AlInP$_2$(112) [zincblende (110)]/copper indium diselenide (110) stack, coincidence cell 2; r2SCAN+rVV10; work of interfacial separation: 1.49 J m⁻²; minimum distance across the interface d$_{min}$: 2.23 Å; interface dipole: -0.0222 eV
CuNbS$_3$ in Pnma, Cu$_\text{Nb}$ defect; r2SCAN with HSE06 band edges; (-2/-3) level relative to the valence band maximum: 0.98 eV; (-2/-3) level's depth below the conduction band minimum: 0.03 eV